CuInSe$_2$ (copper indium selenide) in P3m1 by r2SCAN+rVV10 -> Bader volume averaged over Cu sites 15.5 Å3, Bader volume averaged over In sites 21.4 Å3, Bader volume averaged over Se sites 30.0 Å3
wolframite-type MgWO4 in P2/c, Cu substituting for Mg, 25% Cu by LDA+U -> total spin moment per cell 1 Bohr magnetons, largest local magnetic moment (spin contribution) 0.724 Bohr magnetons
C$_4$H$_6$ClLiO$_6$ in P$\bar{1}$ by r2SCAN+rVV10 shifted to the HSE06 gap -> direct absorption onset at α = 1 μm⁻¹ 7.15 eV, theoretical optical absorption onset relative to E$_g$ 0.07 eV, direct absorption onset at α = 10 μm⁻¹ 7.63 eV, α$_{dir}$(589 nm) 0.00 per μm, ideal solar cell efficiency for a 0.5 μm thick absorber with direct absorption only 0.0 %
Ra$_2$FePaO$_6$ (radium iron protactinium oxide) in Fm$\bar{3}$m by r2SCAN+U -> net magnetization 0.00 μ_B/atom
Cd6S2SeTe3 in P3m1, neutral Se-on-Te antisite (site 2 of 3), 36-atom cell by LDA -> theoretical energy gap between occupied and unoccupied states 0.000 eV
La$_3$AuC (lanthanum gold carbide) in C2/m by r²SCAN -> atomic volume 27.4 Å³/atom
Rb5TlCl6 in C2/m by r2SCAN+rVV10 -> effective mass of holes at an angle of 6° to [10$\bar{1}$] 4.3 m_e, effective mass of holes at an angle of 6° to [101] 7.8 m_e, effective mass of holes in the b direction 46 m_e
Cs$_2$U$_2$TiS$_6$ (cesium uranium titanium sulfide) in C2/m by r2SCAN+rVV10 -> barycentre of the filled part of the Ti 3d band referenced to the Fermi energy -2.48 eV, S 3p PDOS per atom integrated over occupied states 4.7, barycentre of the filled part of the S 3p band referenced to the Fermi energy -3.56 eV
In2Sc3P2N3 in C2/m by PBEsol -> atomic volume 15.3 Å³/atom
TaMnSi (tantalum manganese silicide) in P$\bar{6}$2m, (10$\bar{1}$0) face, top layer Ta, then Si by r²SCAN -> E$_{surf}$ 2.92 J m-2
ScAuZn in Immm by r²SCAN -> CIE L* 76, a* 3, colour coordinate b* 1, C* 3
LiCa$_2$AlO$_4$ (lithium calcium aluminum oxide) in I$\bar{4}$2m by PBEsol -> frequency of the lowest Γ-point optical mode (negative values denote imaginary frequencies) -50.17 cm⁻¹, orientationally averaged electronic relative permittivity ε$_r$,∞ 3.165, direction-averaged n(0) 1.779, birefringence (n$_e$ − n$_o$) 0.034
L12 ScRh$_3$ (110) with a face-centered cubic Pt (110) overlayer, lattice match 3 by r2SCAN+rVV10 -> work of separation 5.66 J m-2, shortest distance across the interface 2.71 Å, work function difference (Pt minus ScRh$_3$) 1.64 eV
V-Mo compound VMo$_{15}$ in Cmmm by r²SCAN -> theoretical band-gap energy 0.00 eV
Zr6PtGe2 in P-62m by r²SCAN -> Re(ε) at 633 nm -2.6, imaginary dielectric function ε$_2$(633 nm) 22
AgCrZrS$_4$ (silver chromium zirconium sulfide) in P2$_1$/m by r²SCAN -> minimum chromium–sulfur bond distance d$_{min}$ 2.39 Å, minimum zirconium–sulfur bond distance d$_{min}$ 2.54 Å, minimum silver–sulfur bond distance d$_{min}$ 2.59 Å